Computed values

## V₂Ca₂O₇ (C2/m), nickel-for-vanadium substitution (Ni_V), growth conditions giving the lowest defect formation energy
r2SCAN with HSE06 band edges results
defect formation energy at the valence band maximum (q = -3): 12.79 eV

## Cd2SiAs4 (Pnma), Cd vacancy, in the growth that favours it most
r2SCAN with HSE06 band edges results
remark: further charges may be stable
defect formation energy at the valence band maximum (q = 0): 1.09 eV
defect formation energy at the valence band maximum (q = -1): 1.11 eV
defect formation energy at the valence band maximum (q = -2): 1.19 eV

## beta-PbO, vacancy on the lead sublattice (V_Pb), growth conditions giving the lowest defect formation energy
r2SCAN+rVV10 with HSE06 band edges results
defect formation energy at the valence band maximum (q = +3): 0.48 eV
defect formation energy at the valence band maximum (q = 0): 3.10 eV
defect formation energy at the valence band maximum (q = -2): 4.55 eV

## PdBaTe (I4₁md), arsenic-for-tellurium substitution (As_Te), growth conditions giving the lowest defect formation energy
r2SCAN+rVV10 with HSE06 band edges results
remark: further charges may be stable
defect formation energy at the valence band maximum (q = -1): 1.10 eV

## ordered Sr₀.₅Ca₀.₅O (I4₁/amd), lanthanum-for-calcium substitution (La_Ca), growth conditions giving the lowest defect formation energy
r2SCAN with HSE06 band edges results
remark: further charges may be stable
defect formation energy at the valence band maximum (q = +1): -3.99 eV
defect formation energy at the valence band maximum (q = 0): 1.01 eV

## ZnBa₃ON₂ (P4/mmm), potassium-for-barium substitution (K_Ba), under growth conditions most conducive to the defect, on the 1a site at (0, 0, 0)
r2SCAN with HSE06 band edges results
defect formation energy at the valence band maximum (q = 0): 1.83 eV
defect formation energy at the valence band maximum (q = -1): 1.84 eV

## stannite SnZnCu₂S₄, antimony-for-tin substitution (Sb_Sn), growth conditions giving the lowest defect formation energy
r2SCAN with HSE06 band edges results
defect formation energy at the valence band maximum (q = +1): 0.37 eV
defect formation energy at the valence band maximum (q = 0): 0.98 eV
defect formation energy at the valence band maximum (q = -1): 2.11 eV

## Ag2SnTeS2 (Imm2), Sb on Sn's site, in the growth that favours it most
r2SCAN+rVV10 with HSE06 band edges results
defect formation energy at the valence band maximum (q = +1): 0.17 eV
defect formation energy at the valence band maximum (q = 0): 0.59 eV
defect formation energy at the valence band maximum (q = -1): 1.46 eV

## MgP₂O₆ (C2/c), carbon-for-oxygen substitution (C_O), 8f site at (0.08, 0.11, 0.15), most favorable growth conditions for the defect
r2SCAN with HSE06 band edges results
defect formation energy at the valence band maximum (q = +2): 0.25 eV
defect formation energy at the valence band maximum (q = +1): 1.78 eV
defect formation energy at the valence band maximum (q = 0): 3.79 eV
defect formation energy at the valence band maximum (q = -1): 7.83 eV
defect formation energy at the valence band maximum (q = -2): 13.54 eV

## Ga(IO3)3 (P63), Ga vacancy, in equilibrium with the phases into which the crystal would decompose
r2SCAN with HSE06 band edges results
remark: further charges may be stable
defect formation energy at the valence band maximum (q = +3): 0.79 eV
defect formation energy at the valence band maximum (q = +2): 0.83 eV
defect formation energy at the valence band maximum (q = +1): 0.56 eV
defect formation energy at the valence band maximum (q = 0): 2.67 eV
defect formation energy at the valence band maximum (q = -1): 5.28 eV
defect formation energy at the valence band maximum (q = -3): 10.34 eV

## LiCa7Ge3H3 (Pnma), As on Ge's site, site 4c at 0.39 0.25 0.42, in the growth that favours it most
r2SCAN with HSE06 band edges results
defect formation energy at the valence band maximum (q = +1): -0.78 eV
defect formation energy at the valence band maximum (q = 0): 0.45 eV

## Cu₂O₃ (Fdd2), nitrogen-for-oxygen substitution (N_O), Wyckoff position 16b (0.02, 0.33, 0.12), chemical potentials fixed by the host's decomposition products
r2SCAN with HSE06 band edges results
defect formation energy at the valence band maximum (q = +2): 2.56 eV
defect formation energy at the valence band maximum (q = +1): 2.40 eV
defect formation energy at the valence band maximum (q = 0): 3.31 eV

## Bi₄Mg₅Ba (P3̄m1), bismuth self-interstitial (Biᵢ), growth conditions giving the lowest defect formation energy
r2SCAN+rVV10 with HSE06 band edges results
defect formation energy at the valence band maximum (q = +1): 1.50 eV
defect formation energy at the valence band maximum (q = -1): 2.60 eV

## rhombohedral Bi2Se3 (R-3m), Br on Se's site, site 6c at 0 0 0.21, in the growth that favours it most
r2SCAN+rVV10 with HSE06 band edges results
remark: further charges may be stable
defect formation energy at the valence band maximum (q = +1): -0.49 eV
defect formation energy at the valence band maximum (q = 0): 0.33 eV

## CdCu₂GeSeS₃ (Cm), hydrogen interstitial (Hᵢ), growth conditions giving the lowest defect formation energy
r2SCAN with HSE06 band edges results
defect formation energy at the valence band maximum (q = +1): 0.86 eV
defect formation energy at the valence band maximum (q = -1): 3.16 eV

## CdAlAsSe (R3m), N on Se's site, in the growth that favours it most
r2SCAN+rVV10 with HSE06 band edges results
defect formation energy at the valence band maximum (q = 0): 3.58 eV
defect formation energy at the valence band maximum (q = -1): 3.65 eV

## BaSi₂O₅ (C2/c), phosphorus-for-silicon substitution (P_Si), 8f site at (0.07, 0.11, 0.77), most favorable growth conditions for the defect
r2SCAN with HSE06 band edges results
defect formation energy at the valence band maximum (q = +1): -2.68 eV
defect formation energy at the valence band maximum (q = -1): 7.34 eV

## AgScS2 (P-3m1), Ag on Sc's site, in the growth that favours it most
r2SCAN with HSE06 band edges results
remark: further charges may be stable
defect formation energy at the valence band maximum (q = 0): 1.52 eV
defect formation energy at the valence band maximum (q = -1): 1.64 eV
defect formation energy at the valence band maximum (q = -2): 2.43 eV

## antifluorite Mg₂C, aluminum-for-carbon substitution (Al_C), growth conditions giving the lowest defect formation energy
r2SCAN with HSE06 band edges results
defect formation energy at the valence band maximum (q = +3): 3.25 eV
defect formation energy at the valence band maximum (q = +2): 3.07 eV
defect formation energy at the valence band maximum (q = +1): 3.54 eV
defect formation energy at the valence band maximum (q = 0): 4.37 eV
defect formation energy at the valence band maximum (q = -1): 5.53 eV

## strontium vanadate fluorapatite (V₃Sr₅O₁₂F), lanthanum-for-strontium substitution (La_Sr), 4f site at (1/3, 2/3, 0.0), at the chemical potential limit minimizing the defect formation energy
r2SCAN with HSE06 band edges results
remark: further charges may be stable
defect formation energy at the valence band maximum (q = +1): -3.94 eV
defect formation energy at the valence band maximum (q = 0): 0.74 eV

## GaAl3O6 (P-1), Al vacancy, site 2i at 0.32 0.08 0.68, in the growth that favours it most
r2SCAN with HSE06 band edges results
defect formation energy at the valence band maximum (q = +2): 4.92 eV
defect formation energy at the valence band maximum (q = +1): 5.76 eV
defect formation energy at the valence band maximum (q = -2): 9.59 eV
defect formation energy at the valence band maximum (q = -3): 12.51 eV

## delafossite AlAgO₂ (R3̄m), fluorine-for-oxygen substitution (F_O), chemical potentials set by the host's decomposition products
r2SCAN with HSE06 band edges results
remark: further charges may be stable
defect formation energy at the valence band maximum (q = +1): -0.08 eV

## WOBr₄ (I4), hydrogen interstitial (Hᵢ), growth conditions giving the lowest defect formation energy
r2SCAN+rVV10 with HSE06 band edges results
defect formation energy at the valence band maximum (q = 0): 1.18 eV
defect formation energy at the valence band maximum (q = -1): 3.76 eV

## CdZn3O4 (Pmn21), In on Cd's site, in the growth that favours it most
r2SCAN with HSE06 band edges results
remark: further charges may be stable
defect formation energy at the valence band maximum (q = +1): -1.92 eV
defect formation energy at the valence band maximum (q = 0): 0.04 eV

## Bi₂P₄O₁₃ (C2/c), magnesium-for-bismuth substitution (Mg_Bi), growth conditions giving the lowest defect formation energy
r2SCAN with HSE06 band edges results
remark: further charges may be stable
defect formation energy at the valence band maximum (q = 0): 2.56 eV
defect formation energy at the valence band maximum (q = -1): 3.96 eV

## PdZnF₆ (R3̄), fluorine self-interstitial (Fᵢ), growth conditions giving the lowest defect formation energy
r2SCAN with HSE06 band edges results
defect formation energy at the valence band maximum (q = +1): 1.78 eV
defect formation energy at the valence band maximum (q = 0): 2.64 eV
defect formation energy at the valence band maximum (q = -1): 5.52 eV

## Cd4Te3Se (Pmm2), Nd on Cd's site, site 1b at 0 0.5 0.04, in the growth that favours it most
r2SCAN+rVV10 with HSE06 band edges results
defect formation energy at the valence band maximum (q = +1): 0.38 eV
defect formation energy at the valence band maximum (q = 0): 1.76 eV

## KNa2O(OH) (I4mm), H vacancy, in the growth that favours it most
r2SCAN with HSE06 band edges results
remark: further charges may be stable
defect formation energy at the valence band maximum (q = 0): 0.30 eV
defect formation energy at the valence band maximum (q = -1): 2.06 eV

## BaTeO₃ (P2₁/m), lanthanum-for-barium substitution (La_Ba), growth conditions giving the lowest defect formation energy
r2SCAN with HSE06 band edges results
defect formation energy at the valence band maximum (q = +2): -1.51 eV
defect formation energy at the valence band maximum (q = +1): -1.92 eV
defect formation energy at the valence band maximum (q = -1): 4.71 eV

## KGeO(PO4) (Pna21), Ga on Ge's site, site 4a at 0.13 0.5 0.56, in the growth that favours it most
r2SCAN with HSE06 band edges results
defect formation energy at the valence band maximum (q = +1): 0.58 eV
defect formation energy at the valence band maximum (q = 0): 1.61 eV
defect formation energy at the valence band maximum (q = -1): 3.11 eV

## CaH₂P₂O₇ (C2/c), sodium-for-calcium substitution (Na_Ca), growth conditions giving the lowest defect formation energy
r2SCAN with HSE06 band edges results
remark: further charges may be stable
defect formation energy at the valence band maximum (q = 0): 0.91 eV
defect formation energy at the valence band maximum (q = -1): 3.36 eV

## chalcopyrite AlCuSe₂, selenium self-interstitial (Seᵢ), growth conditions giving the lowest defect formation energy
r2SCAN with HSE06 band edges results
defect formation energy at the valence band maximum (q = +2): 2.29 eV
defect formation energy at the valence band maximum (q = +1): 2.61 eV
defect formation energy at the valence band maximum (q = 0): 2.36 eV
defect formation energy at the valence band maximum (q = -1): 4.50 eV
defect formation energy at the valence band maximum (q = -2): 6.44 eV